Simulation summary

When B2 TiCu in Pm-3m, #221 is calculated with EAM (force field), the cell volume (Z = 1) is 29.38 Å³.
When 19H-SiC is calculated with MACE-MPA-0 (machine-learned potential), the conventional cell volume is 401.8 Å³ and the number of atoms in the cell is 38.